Boltzmann equation in PET-MAD, on a structure that the potential relaxed and DFT didn't predicts that Cs2CuCdGaS4 [Cc] (temperature: 300) has a MLIP-BTE fraction of phonon thermal conductivity arising from intermode tunneling at 300 K of 38.77 %, a four-phonon scattering fraction for heat-carrying phonons at 300 K (BTE, MLIP) of 13.8 %, a κ-weighted median phonon MFP (MLIP, BTE, 300 K) of 6.8 nm, a phonon thermal conductivity along a at 300 K from the BTE with MLIP force constants of 0.34 W/m·K, a lattice contribution to the thermal conductivity along b at 300 K (Boltzmann transport, ML interatomic potential) of 0.44 W/m·K and a κ_ph ∥ c (300 K, BTE, ML potential) of 0.44 W/m·K.